Calculated properties

According to SevenNet-0 (machine-learned potential), Zr₂Zn₃Al in Pmm2 has a cell volume V (6 atoms) of 105.6 Å³.
According to r2SCAN meta-GGA, MgYIr₂Ge₂ in P3̄m1 has a cell volume V of 105.1 Å³ and a number of atoms in the cell of 6.
According to GGA-PBE, TiAu₂ in I4/mmm has a cell volume V of 103.6 Å³ and a number of formula units Z of 2.
According to DFT-LDA, Li2Te in P4/nmm has a cell volume V of 119.8 Å³ and a number of atoms in the cell of 6.